Calculated properties

DFT-HSE06 run on monoclinic HfO2, S_O-Si_Hf pair (remark: the host may rearrange around S_O–Si_Hf(+8); S_O–Si_Hf(+8) may not be converged; a level of S_O–Si_Hf may be missing; shallow levels aren't counted) finished: highest stable q = 8 e
DFT-HSE06 run on 4H-SiC, Mg_Si-O_C pair (remark: shallow levels aren't counted) finished: highest stable q = 1 e, lowest charge at which the defect is stable = -1 e
DFT-HSE06 run on BN (F-43m), Be on B's site next to a vacancy of N (remark: shallow levels aren't counted) finished: highest stable q = 2 e
DFT-HSE06 run on alpha-Al2O3 (R-3c), Ge on Al's site next to Ti on Al's site (remark: shallow levels aren't counted) finished: highest stable q = 2 e, lowest charge at which the defect is stable = -4 e
DFT-HSE06 run on baddeleyite (ZrO2), Hf_Zr-Si_Zr pair (remark: shallow levels aren't counted) finished: highest stable q = 1 e
DFT-HSE06 run on β-Ga2O3 (C2/m), Hf on Ga's site next to Mg on Ga's site (remark: shallow levels aren't counted) finished: highest stable q = 1 e, lowest charge at which the defect is stable = 0 e
DFT-HSE06 run on 2H-AlN, Ca_Al-Zn_Al pair (remark: shallow levels aren't counted) finished: highest stable q = 1 e, lowest charge at which the defect is stable = -2 e